First-principles data

compound; symmetry; functional; result
LaIn3; Pm-3m, #221; PBEsol; volume of the conventional unit cell (4 atoms) 104.1 Å³
Li4Ga3Si3O12Br; P-43n; r2SCAN; "volume of the conventional unit cell 625.1 Å³; number of atoms in the cell 46; volume per atom 13.59 Å³"